DFT results

## Pd8AuSn2 (Immm)
r²SCAN+rVV10 results
unit-cell volume (Z = 2): 359.5 Å³

## PtIr (Pmmn)
r2SCAN results
volume of the unit cell: 58.95 Å³
number of atoms in the cell: 4

## W2Co3Al (P4/mmm)
PET-OMat-S (machine-learned potential) results
volume of the conventional unit cell (Z = 1): 75.73 Å³

## fcc Ag
PBE results
unit cell volume (4 atoms): 71.26 Å³

## 1T-SnSSe
PBE+D3(BJ) results
unit cell volume (Z = 1): 72.15 Å³

## Ba3Ge2B6O16 (P-1)
r2SCAN results
conventional cell volume: 321.3 Å³
number of formula units Z: 1
volume per atom: 11.90 Å³

## WMo2 (P-1)
r2SCAN results
conventional cell volume: 94.40 Å³
number of formula units Z: 2

## InTaO4 (Cmc2_1)
MACE-MPA-0 (machine-learned potential) results
remark: doubtful: it relaxed to a cell whose proportions differ from the given one's by over 8%
volume of the conventional unit cell (Z = 4): 329.6 Å³

## Mg2Al2Te2Se3 (P-3m1)
r²SCAN+rVV10 results
unit cell volume (9 atoms): 233.9 Å³

## Bi7Si (Pm-3m)
PBEsol results
unit-cell volume: 252.7 Å³
number of atoms in the cell: 8
volume per atom: 31.59 Å³

## KO (Cmce)
r²SCAN+D3(BJ)-ATM results
unit-cell volume: 296.0 Å³
number of atoms in the cell: 16

## Zn2Ni3As (R-3m)
optB88-vdW results
unit cell volume (hexagonal axes, 18 atoms): 236.0 Å³
volume per atom: 13.11 Å³

## RuCuAl4 (P4/mmm)
PBEsol results
volume of the unit cell: 97.42 Å³
number of formula units Z: 1

## Cu2SnTe3 (Cm)
LDA results
cell volume (12 atoms): 331.5 Å³

## LaAgO2 (R-3m)
PBE results
unit cell volume (hexagonal axes, Z = 3): 236.4 Å³

## BiIn4Te3 (I4/mmm)
r2SCAN results
volume of the unit cell: 483.8 Å³
number of formula units Z: 2